First-principles data

Ca2V3O8 (space group No. 12), temperature: 300, grain: 50, mass of: Ca, mass: 200.0; Boltzmann equation in r²SCAN+U+rVV10, with Ca's mass set to 200; mean phonon Γ/ω at room temperature (r2SCAN+U BTE, atomic mass of one species altered) 3.12 %; κC/(κP + κC) at room temperature (phonon BTE, r2SCAN+U, mass substitution on one element) 7.72 %; proportion of heat-carrying phonon scattering caused by 4-phonon interactions at room temperature (Peierls-Boltzmann equation, r2SCAN with a Hubbard U correction, one element assigned a different mass) 4.4 %; κ-weighted median phonon MFP at room temperature with mass substitution on one element (Boltzmann transport, r2SCAN with Hubbard U) 52.7 nm
tetragonal ZrO2(101) grown on wurtz-stannite Cu2MgSiS4(010), coincidence cell 2; r²SCAN+rVV10 with HSE06 band edges; VBO (ZrO2 relative to Cu2MgSiS4) -2.80 eV; CBO (ZrO2 relative to Cu2MgSiS4) -0.217 eV